compound & symmetry & functional & remark & result \\
\hline
BaPdScS3 & Cmcm & r²SCAN & metallic, and in good metals electrons carry most of the heat & longitudinal speed of sound 4.48 km s⁻¹; v_t 2.29 km s⁻¹; mean sound velocity v_m 2.56 km s⁻¹; Debye temperature T_D 272 K; minimum phonon thermal conductivity 0.64 W/m-K \\
Zr4AuC2P & P-6m2 & r²SCAN & - & longitudinal speed of sound 5.88 km s⁻¹; v_t 3.15 km s⁻¹; mean sound velocity v_m 3.52 km s⁻¹; Debye temperature T_D 413 K \\
Ba2Mg4InSn3 & #115 & r²SCAN & metallic, and in good metals electrons carry most of the heat & longitudinal speed of sound 3.76 km s⁻¹; v_t 2.05 km s⁻¹; mean sound velocity v_m 2.28 km s⁻¹; Debye temperature T_D 221 K; minimum phonon thermal conductivity 0.46 W/m-K \\